Simulation summary

DFT-r2SCAN predicts that Mg17PtAl11 (space group Cm) has a d_NN(Pt–Al) of 2.53 Å, a minimum Al–Al interatomic distance of 2.65 Å, a d_NN(Mg–Pt) of 2.78 Å, a d_NN(Mg–Al) of 2.86 Å and a minimum Mg–Mg interatomic distance of 2.96 Å.
r²SCAN+rVV10 gives NaLi2NpBr6 (space group R3) a d_NN(Li–Br) of 2.67 Å, a d_NN(Na–Br) of 2.88 Å and a d_NN(Np–Br) of 2.88 Å.